According to the study of adsorption in HSE06+D4 (starting from r2SCAN's structures), the (001) surface of Sr3Al2O6 in I4/mmm has an adsorption energy E_ads of H2O calculated using HSE06 with the D4 dispersion correction of -0.78 eV.